DFT results

compound	symmetry	theory	result
GaYN2	P3m1, trigonal	PBEsol	conventional cell volume (Z = 1) 58.44 Å³; volume per atom 14.61 Å³
CuCs2Fr2Br3	Cmmm, orthorhombic	vdW-DF2	cell volume 844.5 Å³; number of atoms in the cell 16
TiHgN2	P63/mmc, hexagonal	PBEsol	volume of the conventional unit cell 129.8 Å³; number of atoms in the cell 8
InYH6O6	P-6, hexagonal	SevenNet-l3i5+D3(BJ) (machine-learned potential)	volume of the conventional unit cell (14 atoms) 120.8 Å³
Ag3SbO4	P-43n, cubic	MACE-MPA-0 (machine-learned potential)	unit-cell volume (16 atoms) 256.1 Å³
Al2Os	I4/mmm, tetragonal	r²SCAN+D3	unit cell volume 81.78 Å³; number of formula units Z 2
AlGa2N2P	Imm2, orthorhombic	HSE06	unit cell volume (Z = 2) 164.4 Å³; volume per atom 13.70 Å³
α-P4S5	-	r²SCAN+D3(BJ)-ATM	unit-cell volume 433.4 Å³; number of formula units Z 2; volume per atom 24.08 Å³
Sr2TiZrO6	C2/m	SOGGA	cell volume V 254.2 Å³; number of formula units Z 2; volume per atom 12.71 Å³
Ag2Au2Ti7Zr	I4mm, tetragonal	PBEsol	cell volume 409.2 Å³; number of formula units Z 2; volume per atom 17.05 Å³
ScY2BN4	Cm, monoclinic	MACE-MPA-0 (machine-learned potential)	volume of the unit cell (Z = 2) 281.0 Å³; volume per atom 17.56 Å³
Pt	Fm-3m, cubic	LDA	volume of the unit cell (4 atoms) 58.82 Å³